Calculated properties

PET-MAD-S 1.6+D3(BJ) (machine-learned potential) gives Mg₅O₇Zn₂ (I4/mmm, no. 139) a volume per atom of 9 Å3/atom.